Calculated properties

Ba2ScO4 in I4/mmm by PBEsol -> resistivity at 300 K (a) 350 μΩ cm, resistivity at 300 K (c) 240 μΩ cm
NiYGe2 in No. 63 by r2SCAN -> resistivity at 300 K (a) 22 μΩ cm, resistivity at 300 K (b) 42 μΩ cm, resistivity at 300 K (c) 22 μΩ cm